Calculated properties

Crystal & Symmetry & Method & Site-projected moment m(Gd), neglecting Dy-4f moments [μB] \\
\hline
Li2GdDyF8 & I-4 & r2SCAN & 6.87 \\